Calculations on Ti₄TaRh₅ (P4/mmm) with r2SCAN meta-GGA yield an elastic constant C11 of 335 GPa, an elastic constant C12 of 125 GPa, an elastic constant C13 of 170 GPa, an elastic constant C33 of 312 GPa, an elastic constant C44 of 66.2 GPa and an elastic constant C66 of 50.5 GPa.

With r2SCAN+U, we obtain for Pr₂NiO₄ (P4₂/ncm) an elastic constant C11 of 155 GPa, an elastic constant C12 of 135 GPa, an elastic constant C13 of 110 GPa, an elastic constant C33 of 289 GPa, an elastic constant C44 of 73.7 GPa and an elastic constant C66 of 109 GPa.

With r2SCAN meta-GGA, we obtain for YPd₂In (P6₃/mmc) an elastic constant C11 of 165 GPa, an elastic constant C12 of 95.6 GPa, an elastic constant C13 of 80.0 GPa, an elastic constant C33 of 146 GPa and an elastic constant C44 of 32.3 GPa.

Calculations on Ta2O3(SeO3)2 (P21/c) with r2SCAN meta-GGA yield an elastic constant C11 of 112 GPa, an elastic constant C12 of 42.7 GPa, an elastic constant C13 of 41.4 GPa, an elastic constant C22 of 94.6 GPa, an elastic constant C23 of 51.0 GPa and an elastic constant C33 of 113 GPa.

With r2SCAN meta-GGA, we obtain for kagome FeSn an elastic constant C11 of 186 GPa, an elastic constant C12 of 81.4 GPa, an elastic constant C13 of 36.4 GPa, an elastic constant C33 of 181 GPa and an elastic constant C44 of 42.2 GPa.

With r2SCAN+rVV10, we obtain for Pd(NO3)2 (P21/c) an elastic constant C44 of 36.9 GPa, an elastic constant C55 of 12.4 GPa, an elastic constant C66 of 13.2 GPa, an elastic constant C15 of -6.8 GPa, an elastic constant C25 of -7.9 GPa and an elastic constant C35 of -10.5 GPa.

Calculations on Nd(HF)(BF₄)₂F (P2₁/m) with r2SCAN meta-GGA yield an elastic constant C44 of 30.0 GPa, an elastic constant C55 of 35.5 GPa, an elastic constant C66 of 19.7 GPa, an elastic constant C15 of -2.5 GPa, an elastic constant C25 of 6.3 GPa and an elastic constant C35 of -2.3 GPa.

Calculations on Ba₃MnNb₂O₉ (P3̄m1) with r2SCAN+U yield an elastic constant C11 of 253 GPa, an elastic constant C12 of 90.3 GPa, an elastic constant C13 of 84.2 GPa, an elastic constant C33 of 260 GPa, an elastic constant C44 of 70.3 GPa and an elastic constant C14 of 8.5 GPa.